- LaSc2Pd4Al (space group R-3m): r2SCAN meta-GGA bulk modulus 84 GPa
- Pd7CuP2 (space group I4/mmm): r2SCAN meta-GGA bulk modulus 173 GPa
- BaPtIn6 (space group P4/mmm): r2SCAN meta-GGA bulk modulus 58 GPa
- Cr3Ni2 (space group P4/mmm): MEAM (force field) bulk modulus 194 GPa
- Ba2BiO4 (space group P1): r2SCAN meta-GGA bulk modulus 90 GPa
- palladium: rev-vdW-DF2 bulk modulus 180 GPa; vs lab value: bulk modulus = 190.9 GPa (fcc)
- Ba2MnTe3 (space group Pnma): r²SCAN+rVV10 bulk modulus 34 GPa
- Au3ScO6 (space group P-1): r2SCAN meta-GGA bulk modulus 119 GPa
- BiCoO(PO4) (space group P2_1/c): r²SCAN+U bulk modulus 89 GPa
- VPtO4 (space group I4_1md): GGA-PBEsol (remark: not the ground state) bulk modulus 254 GPa
- Zr3CuAl3Si2 (space group P-62m): r2SCAN meta-GGA bulk modulus 136 GPa
- Ba3Sc2O7 (space group I4/mmm): r2SCAN meta-GGA bulk modulus 107 GPa
- PdPt6Zn5 (space group Immm): r2SCAN meta-GGA bulk modulus 201 GPa
- TbCo2Si2 (space group I4/mmm): r2SCAN meta-GGA bulk modulus 158 GPa
- LaMn2SiN (space group Cmcm): r2SCAN meta-GGA bulk modulus 96 GPa
- Ti4GeN2 (space group Cmcm): r2SCAN meta-GGA bulk modulus 201 GPa
- LuPdGe (space group Imm2): r2SCAN meta-GGA bulk modulus 120 GPa
- La2LuV3O12 (space group C2/c): r2SCAN meta-GGA bulk modulus 142 GPa
- KPtP (space group Pnma): GGA-PBEsol bulk modulus 58 GPa
- calcium bromide (space group Pnma): CHGNet 0.3.0+D3(BJ) (machine-learned potential) (remark: doubtful: it relaxed to a cell whose proportions differ from the given one's by over 8%) bulk modulus 16 GPa
- LaPd3O4 (space group Pm-3n): r2SCAN meta-GGA bulk modulus 182 GPa
- AlB (space group R-3m): GGA-PBEsol bulk modulus 143 GPa
- HfZr2As4 (space group I-42d): PET-OMAD-S (machine-learned potential) bulk modulus 122 GPa
- Sc2MgIr3 (space group Cmmm): r2SCAN meta-GGA bulk modulus 172 GPa